DFT results

Crystal & Space group & Case & Method & Adsorption energy of whole CO2 in r2SCAN [eV] \\
\hline
strontium lanthanum platinum phosphide (SrLaPt$_{6}$P$_{2}$) & P2/m & (112) slab & r2SCAN meta-GGA & -0.66 \\